Computed values

crystal  symmetry  functional  d ln μ/d ln V of the magnetic moment μ  B [GPa]
Ca2MnPt3Ge4  P-4m2  DFT-r2SCAN  0.57  104